{"formula": "Sn2SiGe3", "sg": "Cm", "xc": "SevenNet-l3i5 (machine-learned potential)", "unit cell volume (12 atoms) [Å³]": 318.3}
{"formula": "Sn2Ge3C", "sg": "Cm", "xc": "DFT (LDA)", "unit cell volume [Å³]": 261.0, "number of formula units Z": 2}
{"formula": "CaCN2", "sg": "R-3m", "xc": "DFT-PBE", "unit cell volume (hexagonal axes, Z = 3) [Å³]": 177.9, "volume per atom [Å³]": 14.82}
{"formula": "K2Mo2O7", "sg": "P-1", "xc": "PBE+D3", "unit-cell volume (22 atoms) [Å³]": 356.0}
{"formula": "Ni18ZnGa11Al6", "sg": "P-62m", "xc": "DFT-r2SCAN", "conventional cell volume (36 atoms) [Å³]": 496.8}
{"formula": "Ni2Cu3", "sg": "R-3m", "xc": "DFT-PBE", "unit-cell volume (hexagonal axes) [Å³]": 171.4, "number of formula units Z": 3}
{"formula": "HfSe2", "sg": "I-42d", "xc": "DFT-PBEsol", "volume of the conventional unit cell [Å³]": 373.7, "number of formula units Z": 4, "volume per atom [Å³]": 31.15}
{"formula": "LiHgGaCl4", "sg": "C2/m", "xc": "r²SCAN+rVV10", "conventional cell volume (28 atoms) [Å³]": 749.3, "volume per atom [Å³]": 26.76}
{"formula": "AgSbO3", "sg": "Fd-3m", "xc": "DFT-r2SCAN", "unit cell volume (80 atoms) [Å³]": 1083}
{"formula": "Co5Ni", "sg": "P4/mmm", "xc": "DFT-r2SCAN", "volume of the conventional unit cell (Z = 1) [Å³]": 64.62}
{"formula": "γ-CuBr", "sg": "F-43m", "xc": "DFT-r2SCAN", "volume of the unit cell [Å³]": 182.9, "number of formula units Z": 4, "volume per atom [Å³]": 22.86}
{"formula": "LiLuS2", "sg": "I4_1/amd", "xc": "PET-MAD-S 1.6+D3(BJ) (machine-learned potential)", "cell volume (Z = 4) [Å³]": 303.3, "volume per atom [Å³]": 18.95}
{"formula": "SrCaLa2Pd4As4", "sg": "C2/m", "xc": "DFT-HSE06", "cell volume [Å³]": 538.9, "number of formula units Z": 2}
{"formula": "LaPbSOCl", "sg": "Pm", "xc": "r²SCAN+rVV10", "cell volume (10 atoms) [Å³]": 255.9, "volume per atom [Å³]": 25.59}
{"formula": "LiMnFeIrPt2", "sg": "P4/mmm", "xc": "DFT-r2SCAN", "unit cell volume (12 atoms) [Å³]": 166.3, "volume per atom [Å³]": 13.86}
{"formula": "Ca3WO6", "sg": "P2_1/c", "xc": "DFT-r2SCAN", "volume of the unit cell [Å³]": 256.8, "number of atoms in the cell": 20}